First-principles data

| compound | space group | case | functional | remark | result |
|---|---|---|---|---|---|
| CaCuSi4O10 | P4/ncc | neutral Si vacancy, Si-rich | r²SCAN | - | formation energy without structural relaxation 15.97 eV; Δμ<sub>tot</sub> 0.0 μ_B |
| orthorhombic bromosilane (SiH<sub>3</sub>Br) | Cmc2<sub>1</sub> | at 3 GPa | r2SCAN+D3(BJ) | - | lowest optical-branch frequency at the BZ center (negative for an imaginary mode) 52.73 cm⁻¹ |
| SrAg2GeSeS3 | P1 | electrons | HSE06 with spin–orbit coupling | - | highest power factor normalised by the relaxation time at room temperature 3.1 ×10¹⁰ W/(m K² s); highest power factor normalised by the relaxation time at 600 K 14 ×10¹⁰ W/(m K² s); highest power factor normalised by the relaxation time at 900 K 29 ×10¹⁰ W/(m K² s) |
| SrNbO2N | Ima2 | - | HSE06 with spin–orbit coupling | - | Seebeck coefficient α at 900 K without doping -200 μV/K |
| monoclinic potassium plutonium selenide K<sub>3</sub>PuSe<sub>4</sub> | P2/c | - | r2SCAN+rVV10 | - | volume 31.6 Å^3/atom |
| ScAlSn | Cmcm | - | r²SCAN | - | stiffness coefficient c<sub>44</sub> 14.2 GPa; stiffness coefficient c<sub>55</sub> 29.8 GPa; stiffness coefficient c<sub>66</sub> 51.4 GPa |
| hexagonal scandium iridium boride ScIr<sub>3</sub>B<sub>4</sub>(11-20) surface | P6<sub>3</sub>/m | half a layer of B termination above Sc<sub>2</sub>B<sub>2</sub> | r²SCAN | - | work function Φ 3.67 eV |
| rhombohedral calcium bismuth indium oxide CaBiIn<sub>2</sub>O<sub>6</sub> | R3 | - | HSE06 | - | calculated band gap 0.82 eV |
| monoclinic copper titanium selenide Cu<sub>2</sub>TiSe<sub>3</sub> | C2/m | Ti on the Cu site (Ti<sub>Cu</sub>), site 4i at 0.04 0 0.16 | r2SCAN with HSE06 band edges | further charges may be stable | emission FWHM at room temperature for electron capture in charge state +2 0.19 eV |
| orthorhombic lithium nitride LiN | Immm | - | Boltzmann equation in r2SCAN | without scattering by electrons; metallic, and in good metals electrons carry most of the heat; the lattice part leaves out scattering by electrons, so may be too high | r²SCAN Wiedemann-Franz electronic thermal conductivity κ<sub>el</sub> at room temperature 33.00 W/m·K; highest-to-lowest directional ratio of lattice thermal conductivity κ<sub>l</sub> at room temperature obtained by solving the BTE with r2SCAN force constants 1.48; lattice thermal conductivity along the least conductive direction at room temperature (BTE, r2SCAN) 8.51 W/m·K; average lattice thermal conductivity at room temperature (r2SCAN) 11.15 W/m·K |
| trigonal calcium manganese copper arsenide Ca<sub>3</sub>Mn<sub>2</sub>Cu<sub>2</sub>As<sub>4</sub> | P-3m1 | - | r²SCAN | - | net spin moment 0.00 μB per atom |
| monoclinic PbAl<sub>2</sub>GeO<sub>6</sub> | C2/c | - | r²SCAN | - | per-atom electron population of the occupied Ge(4s) states 0.5; mean energy of the filled germanium 4s states measured from the valence band edge -7.25 eV; per-atom electron population of the occupied Ge(4p) states 1.0; mean energy of the filled germanium 4p states measured from the valence band edge -4.16 eV; per-atom electron population of the occupied O(2p) states 5.1; mean energy of the filled oxygen 2p states measured from the valence band edge -2.34 eV |
| tetragonal Sr-Mg-Rh-Sn compound Sr<sub>2</sub>MgRh<sub>4</sub>Sn<sub>3</sub> | P-4m2 | - | r²SCAN | - | N(E<sub>F</sub>) including spin-orbit coupling 0.43 per eV per atom |
| monoclinic scandium oxyiodide (ScOI) | C2/m | at 600 K | r2SCAN+rVV10 | - | 50% quantile of the κ<sub>L</sub>-weighted phonon frequency distribution for a 100 nm grain size 74 cm⁻¹; 90% quantile of the κ<sub>L</sub>-weighted phonon frequency distribution for a 100 nm grain size 475 cm⁻¹ |
| orthorhombic lithium lanthanum technetium nitride Li<sub>2</sub>LaTcN<sub>4</sub> | Pmn2<sub>1</sub> | - | r²SCAN | - | principal EFG component V<sub>zz</sub> at the Li site -0.12 ×10²¹ V/m²; asymmetry parameter of the electric field gradient at Li 0.68; magnitude of C<sub>Q</sub>(Li) 0.116 MHz; highest nuclear quadrupole resonance frequency of lithium 0.062 MHz; principal EFG component V<sub>zz</sub> at the La site 11.5 ×10²¹ V/m²; asymmetry parameter of the electric field gradient at La 0.31 |
| rhombohedral barium hexafluoroplumbate (BaPbF<sub>6</sub>) | R-3 | +4.5% shear strain between [1-100] and [0001] | r²SCAN | - | mean NN distance 2.167 Å; smallest first-neighbour distance of barium 2.792 Å; maximum distance from Ba to its first-shell neighbors 2.948 Å |
| cubic calcium uranium cadmium oxide Ca<sub>2</sub>UCdO<sub>6</sub> | Fm-3m | - | mBJ | doubtful | direction-averaged hole mass m<sub>h</sub> (harmonic mean) 1.238 m₀ |
| cubic dysprosium oxide | - | O self-interstitial (O<sub>i</sub>), in the growth that favours it most | r2SCAN with HSE06 band edges | - | formation energy at the VBM for charge state +1 1.26 eV; formation energy at the VBM for charge state -1 3.97 eV; formation energy at the VBM for charge state -2 5.68 eV |
| orthorhombic tantalum cobalt boride TaCo<sub>2</sub>B<sub>2</sub> | Cmc2<sub>1</sub> | - | r²SCAN | - | N(E<sub>F</sub>) including spin-orbit coupling 0.67 per eV per atom; cohesive energy including spin-orbit coupling 6.29 eV/atom |
| cubic silver aluminum chromium selenide AgAlCr<sub>4</sub>Se<sub>8</sub> | F-43m | - | HSE06 | - | high-frequency dielectric constant 9.02; refr. index 3.00; Δn 0.000; optical reflectivity at photon energies below E<sub>g</sub> 0.250; α<sub>e</sub> 52.3 Å³ per formula unit |
| TlNiSbS3 | P21/m | - | r2SCAN+rVV10 | - | electron effective mass m<sub>n</sub>* (density of states) 3.2 m₀; effective conduction band density of states (300 K) 1.4e+20 cm^-3; separation between the lowest conduction band and the next one of the same spin 0.21 eV; valence-band hole effective mass 1.6 m₀; density of states effective mass of holes 3.0 m₀; hole effective density of states (Nv) at room temperature 1.3e+20 cm^-3 |
| monolayer MoTe2 on Pt(110) | - | - | r2SCAN+rVV10 with HSE06 band edges | this method failed a lab check: a barrier's change between two contacts, against spectra | Schottky barrier Φ<sub>n</sub> 0.82 eV; Schottky barrier Φ<sub>p</sub> 0.555 eV |
| monoclinic Ba-Au-In compound BaAu<sub>4</sub>In | C2/m | - | r²SCAN | - | heat of formation -0.51 eV/atom |
| Ir(001)/Si<sub>3</sub>N<sub>4</sub>(0001) (β-silicon nitride type) | - | - | r2SCAN+rVV10 | this method failed its lab check | interfacial work of separation 2.61 J/m2; work of adhesion (lesser of the work of separation and twice the metal surface energy) 2.61 J/m2; Young–Dupré contact angle 105 deg |